compound, space group, functional, result, measured
Al2O3, C2/c, PBEsol, computed direct band gap 4.595 eV, "Al2O3 (sapphire, R-3c): band gap = 9.0 eV (300 K)"
Rb2ScSe3, Cmcm, r2SCAN+rVV10, density of states at the Fermi energy 0.084 per eV per atom, -
Ag₂ZnSiS₄, Pmn2₁, B1WC, computed energy gap 2.46 eV, Ag2ZnSiS4 (Pc): optical gap = 3.28 eV
La₃GaO, Pm3̄m, r2SCAN+rVV10, density of states at the Fermi energy 0.54 per eV per atom, -